Simulation summary

Task: estimate the r²SCAN result for Mg3V2O8 (R-3m).
Answer: mean linear thermal expansion (100 K) 2.9 ppm/K, mean linear thermal expansion (200 K) 6.9 ppm/K, mean linear thermal expansion (300 K) 8.8 ppm/K, mean linear thermal expansion (400 K) 9.8 ppm/K, mean linear thermal expansion (500 K) 10.4 ppm/K and mean linear thermal expansion (700 K) 10.9 ppm/K

Q: What does r²SCAN give for tantalum metal (Im-3m, #229)?
A: The mean linear thermal expansion (100 K) is 5.1 ppm/K, the mean linear thermal expansion (200 K) is 6.2 ppm/K, the mean linear thermal expansion (300 K) is 6.5 ppm/K, the mean linear thermal expansion (400 K) is 6.6 ppm/K, the mean linear thermal expansion (500 K) is 6.7 ppm/K and the mean linear thermal expansion (700 K) is 6.8 ppm/K.
Measurements on Ta (Im-3m) find a linear thermal expansion coefficient of 6.55 10⁻⁶/K (bcc, 273 to 373 K).

Task: estimate the r²SCAN result for Ag3O (P-31m, #162).
Answer: mean linear thermal expansion (100 K) 11.3 ppm/K, mean linear thermal expansion (200 K) 15.0 ppm/K, mean linear thermal expansion (300 K) 16.1 ppm/K, mean linear thermal expansion (400 K) 16.5 ppm/K, mean linear thermal expansion (500 K) 16.7 ppm/K and mean linear thermal expansion (700 K) 16.9 ppm/K

Q: What does r²SCAN give for Bi2O9Si3 (P6_3/m, #176)?
A: The mean linear thermal expansion (1300 K) is 7.5 ppm/K.

Task: estimate the r2SCAN+rVV10 result for Cu2GeTe4Zn (I-42m, #121).
Answer: mean linear thermal expansion (100 K) 5.9 ppm/K, mean linear thermal expansion (200 K) 8.8 ppm/K, mean linear thermal expansion (300 K) 9.6 ppm/K, mean linear thermal expansion (400 K) 9.9 ppm/K, mean linear thermal expansion (500 K) 10.0 ppm/K and mean linear thermal expansion (700 K) 10.2 ppm/K

Task: estimate the r²SCAN result for Ag2CuS4Sb (I-42m, #121).
Answer: mean linear thermal expansion (1000 K) 9.2 ppm/K and mean linear thermal expansion (1300 K) 9.3 ppm/K

Q: What does r²SCAN give for Ca5Si3 (I4/mcm, #140)?
A: The mean linear thermal expansion (100 K) is 9.3 ppm/K, the mean linear thermal expansion (200 K) is 13.1 ppm/K, the mean linear thermal expansion (300 K) is 14.1 ppm/K, the mean linear thermal expansion (400 K) is 14.4 ppm/K, the mean linear thermal expansion (500 K) is 14.6 ppm/K and the mean linear thermal expansion (700 K) is 14.6 ppm/K.

Q: What does r²SCAN give for pyrochlore Lu2O7Ru2?
A: The mean linear thermal expansion (1000 K) is 9.6 ppm/K and the mean linear thermal expansion (1300 K) is 9.7 ppm/K.

Q: What does r²SCAN give for N4NbTi3 (Pm-3m, #221)?
A: The mean linear thermal expansion (100 K) is 3.2 ppm/K, the mean linear thermal expansion (200 K) is 6.1 ppm/K, the mean linear thermal expansion (300 K) is 7.7 ppm/K, the mean linear thermal expansion (400 K) is 8.5 ppm/K, the mean linear thermal expansion (500 K) is 9.0 ppm/K and the mean linear thermal expansion (700 K) is 9.5 ppm/K.

Q: What does r²SCAN give for Ti5B6 (Cmmm)?
A: The mean linear thermal expansion (1000 K) is 8.3 ppm/K and the mean linear thermal expansion (1300 K) is 8.5 ppm/K.

Task: estimate the r2SCAN+rVV10 result for 1T-platinum(IV) sulfide (P-3m1, #164).
Answer: mean linear thermal expansion (100 K) 7.2 ppm/K, mean linear thermal expansion (200 K) 9.9 ppm/K, mean linear thermal expansion (300 K) 11.0 ppm/K, mean linear thermal expansion (400 K) 11.4 ppm/K and mean linear thermal expansion (500 K) 11.6 ppm/K
In the lab, it shows a linear thermal expansion coefficient of 37 10⁻⁶/K (Cd(OH)2 type, powder, along c, 293 to 523 K, high-temperature X-ray diffraction).

Task: estimate the r²SCAN result for CuZr2 (I4/mmm, #139).
Answer: mean linear thermal expansion (1000 K) 9.3 ppm/K and mean linear thermal expansion (1300 K) 9.4 ppm/K

Task: estimate the r²SCAN result for ferroelectric lithium tantalate.
Answer: mean linear thermal expansion (1000 K) 14.1 ppm/K

Task: estimate the r²SCAN result for calcium fluoride (Pnma, #62).
Answer: mean linear thermal expansion (100 K) 10.2 ppm/K, mean linear thermal expansion (200 K) 17.3 ppm/K, mean linear thermal expansion (300 K) 19.8 ppm/K, mean linear thermal expansion (400 K) 21.0 ppm/K and mean linear thermal expansion (500 K) 21.0 ppm/K
In experiments on CaF2 (Fm-3m), the linear thermal expansion coefficient is 19 10⁻⁶/K (293 K).

Q: What does r²SCAN give for YOF (P21/c)?
A: The mean linear thermal expansion (1000 K) is 8.5 ppm/K.

Q: What does r²SCAN give for CuAu-ordered AlGaN2?
A: The mean linear thermal expansion (1300 K) is 5.9 ppm/K.

Task: estimate the r²SCAN result for Co7Ir (Fm-3m, #225).
Answer: mean linear thermal expansion (1000 K) 8.0 ppm/K and mean linear thermal expansion (1300 K) 7.8 ppm/K